DFT results

1. FeSb2O4 in P42/mbc: r²SCAN+U shifted to the HSE06 gap no(589 nm) 2.25, n (E ∥ c, λ = 589 nm) 2.28
2. Ca5LaMg6 in Immm: r2SCAN unscreened Drude plasma energy 3.29 eV, lowest plasmon energy 9.96 eV, LSPR quality factor −ε′/ε″ (λ = 633 nm) 0.53, absorptance averaged over the solar spectrum in the opaque limit 34 %, visible transmittance T_vis at a film thickness of 10 nm 40 %, spectral width of the indefinite-permittivity range 0.00 eV
3. In6 La1 Mg6 in Immm: r2SCAN formation energy per atom -0.26 eV/atom
4. SnSbTe3 in P21/m, (001) surface: RPBE energy of adsorption of CO (GGA-RPBE) -0.01 eV, energy of adsorption of COOH (GGA-RPBE) 0.68 eV, DFT-RPBE adsorption energy of CO relative to that of COOH -0.68 eV
5. La2 Nb1 O24 P4 S2 Ta1 in P1: HSE06 magnetization M 0.00 μB per atom
6. Ca2 La1 O6 Rh1 in P2_1/c: r2SCAN D(EF) 0.16 per eV per atom
7. NiWSe2Cl2 in P3m1, temperature: 300: Boltzmann equation in r²SCAN+rVV10 (remark: without scattering by spins) κl,avg (300 K, phonon BTE, r2SCAN) 22.92 W/m·K, lattice contribution to the thermal conductivity along the least conducting axis at 300 K, calculated by solving the BTE with the r²SCAN functional 0.53 W/m·K, maximum-to-minimum directional phonon thermal conductivity ratio at 300 K from vdW-corrected r²SCAN 63.8
8. Be1 Cd4 Te5 in I-4: r²SCAN with the gap of HSE06, with independent particles max. principal RI (λ = 1550 nm) 2.73
9. Br6 In2 Pb1 in R3: LDA lowest Γ-point phonon frequency excluding acoustic modes (imaginary reported as negative) 29.83 cm⁻¹
10. Au2 Cd1 Pd6 Zn3 in I4mm: PBEsol lowest Γ-point phonon frequency excluding acoustic modes (imaginary reported as negative) 73.54 cm⁻¹
11. Ta3Ru in Cmcm: r2SCAN shortest Ta–Ru bond length 2.77 Å, shortest Ta–Ta distance 2.78 Å
12. Ca11 Mn2 N10 in Cm: r2SCAN magnetization M 0.09 μB per atom